## Nb2BeGe (space group P21/m)
linear response in r2SCAN results
EPC constant λ: 0.18